formula  space group  theory  unscreened Drude plasma frequency ħω_p [eV]  minimum unscreened ħω_p over polarizations [eV]  energy of the lowest plasmon mode [eV]  plasmonic quality factor −ε$_{1}$/ε$_{2}$ at 633 nm  solar energy absorption of an opaque layer [%]  visible light transmission (VLT) through a 10 nm film [%]
Y$_{2}$MgCu$_{2}$  Cmmm, orthorhombic  r2SCAN  4.15  2.60  12.12  0.46  35  35